Ni3RhPt2 (P3m1); DFT-r2SCAN (remark: another spin order may be lower); total spin moment per formula unit 3.79 μB
strontium lanthanum tungsten nitride Sr₃LaWN₅ (No. 2); DFT-r2SCAN; total spin moment per formula unit 0.00 μB
intermetallic CoIn₄Cu₅ (No. 156); SOGGA (remark: another spin order may be lower); total spin moment per formula unit 1.27 μB
Na₂Ga₂Sb₂O₇ (No. 147); DFT-PBE; total spin moment per formula unit 0.00 μB
BaSrAlSbO₆ (No. 216); DFT-r2SCAN; total spin moment per formula unit 0.00 μB
barium magnesium oxide Ba₃MgO₄ (No. 36); DFT-r2SCAN; total spin moment per formula unit 0.00 μB
cesium lithium rhodium fluoride CsLiRhF₆ (No. 149); DFT-r2SCAN; total spin moment per formula unit 1.00 μB
CaCr₂P₂O₁₀ (No. 70); DFT-r2SCAN; total spin moment per formula unit 4.00 μB
zirconium chromium nitride ZrCrN₂ (No. 123); DFT-PBEsol (remark: another spin order may be lower); total spin moment per formula unit 2.92 μB
MgGaSiN₃ (No. 9); DFT-r2SCAN; total spin moment per formula unit 0.00 μB
intermetallic Y₄Pa₃Bi₇ (No. 12); DFT-r2SCAN; total spin moment per formula unit 0.00 μB
cadmium cobalt oxide CdCo₃O₄ (No. 221); TPSS (remark: not the ground state); total spin moment per formula unit 8.87 μB
intermetallic Zr₄MnCu (No. 97); DFT-r2SCAN; total spin moment per formula unit 0.00 μB
LiSr2Ni16 (R3m); DFT-r2SCAN; total spin moment per formula unit 9.29 μB
β-hafnium molybdate (No. 15); r2SCANh; total spin moment per formula unit 0.00 μB
CrTe2 (Pa-3); rSCAN (remark: other calculations of this phase find no net moment); total spin moment per formula unit 2.68 μB
bismuth niobium oxide BiNb₃O₉ (No. 11); r2SCANh; total spin moment per formula unit 0.00 μB
iron aluminum silicide Fe₃Al₂Si (No. 123); LDA+SOC (remark: doubtful: the result may owe much to the strain of another method's geometry; another spin order may be lower); total spin moment per formula unit 1.28 μB
BeMn₂TeF₄ (No. 81); r2SCAN+U; total spin moment per formula unit 0.00 μB
intermetallic Li₂₅Lu₆Ir₅ (No. 25); DFT-r2SCAN; total spin moment per formula unit 0.00 μB
strontium sulfite (No. 160); r2SCAN+rVV10; total spin moment per formula unit 0.00 μB
titanium molybdenum boride TiMo₄B₁₅ (No. 187); DFT-PBE; total spin moment per formula unit 0.00 μB
calcium chromium oxide Ca₄Cr₃O₁₀ (No. 139); PBE+U (remark: another spin order may be lower); total spin moment per formula unit 6.00 μB
H₄CuO₂Cl₂ (No. 53); rev-vdW-DF2 (remark: other calculations of this phase find no net moment); total spin moment per formula unit 1.00 μB